Within PET-OMAD-S (machine-learned potential), monoclinic Ti<sub>3</sub>V<sub>2</sub>C<sub>5</sub> (C2/m, no. 12) is found to have a unit-cell volume of 187.7 Å³ and a number of atoms in the cell of 20.
rhombohedral BiSbTe<sub>3</sub> (R3m, no. 160) was studied in LDA, where its unit-cell volume (hexagonal axes, Z = 3) equals 486.1 Å³.